r²SCAN run on yttrium zinc silicide Y3Zn4Si4 (Immm, #71) finished: net magnetic moment = 0.00 μB/formula unit
GGA-PBEsol run on Fe-Co-Ni compound FeCo4Ni3 (P-4m2, #115) (remark: another spin order may be lower) finished: total magnetic moment = 10.96 μB/formula unit
r²SCAN+D4 run on Sc6AsTe7I7 (R32) finished: magnetic moment per formula unit = 0.00 μB
PBEsol+U run on NaKMnF4 (I4mm) (remark: another spin order may be lower) finished: total magnetic moment per formula unit = 5.00 μB
rev-vdW-DF2 run on manganese zinc bromide MnZnBr4 (P2/m, #10) (remark: another spin order may be lower) finished: magnetic moment = 5.00 μB/formula unit
GGA-PBE run on Co16Si7Ta6 G phase finished: net moment per formula unit = 0.00 μB
r²SCAN+rVV10 run on Chevrel Mo3Se4 finished: net magnetic moment per formula unit = 0.00 μB
r²SCAN+rVV10 run on lithium silver selenide LiAg3Se2 (P21, #4) finished: net moment = 0.00 μB/formula unit
r²SCAN run on P2Sc4Se (R-3m, #166) finished: net moment = 0.00 μB per formula unit
r²SCAN run on manganese iron silicide Mn2FeSi (F-43m, #216) (remark: not the ground state; doubtful: the run may have ended in a false, metastable or unconverged electronic or spin state) finished: net moment = 7.96 μB per formula unit
HSE run on BrNd3S8Si2 (C2/c, #15) (remark: 4f moments left out) finished: total spin moment per formula unit = 0.00 μB
HSE03 run on Heusler Cu2HoIn (remark: other calculations of this phase find no net moment) finished: net moment = 3.48 μB per formula unit
r²SCAN run on Co2NiCu2 (I4mm) (remark: another spin order may be lower) finished: magnetic moment per formula unit = 4.19 μB
r²SCAN run on Al2Co2FeIrTi2 (P-4m2, #115) finished: total spin moment = 0.31 μB/formula unit
r²SCAN run on rubidium hexafluorohafnate(IV) (P-3m1, #164) finished: magnetic moment per formula unit = 0.00 μB
r²SCAN run on Mn-Cu-Zn compound MnCu12Zn3 (P4/mmm, #123) finished: net magnetic moment per formula unit = 0.00 μB
HSE run on Al2Cs2GeO9Te (P21/m, #11) finished: total magnetic moment per formula unit = 0.00 μB
vdW-DF2 run on Pd-Ni compound Pd2Ni3 (R-3m, #166) (remark: other calculations of this phase find no net moment) finished: net magnetic moment per formula unit = 2.49 μB
GGA-PBEsol run on samarium rhodium boride SmRh3B (Pm-3m, #221) finished: magnetic moment = 4.75 μB per formula unit
r²SCAN+U run on K3Tl3NiF8 (R-3m) finished: total magnetic moment = 2.00 μB per formula unit
RPBE run on titanium chromium iron sulfide TiCr3Fe4S8 (P-3m1, #164) (remark: not the ground state; doubtful) finished: total magnetic moment per formula unit = 20.01 μB
GGA-PBEsol run on scandium hafnium nitride Sc4HfN5 (I4/m, #87) finished: magnetic moment = 0.00 μB/formula unit
HSE run on sodium titanium selenide NaTiSe2 (I-4m2, #119) (remark: another spin order may be lower) finished: total spin moment = 1.0 μB/formula unit
r²SCAN run on iron chromium telluride FeCr2Te4 (C2/m, #12) finished: total magnetic moment = 8.51 μB/formula unit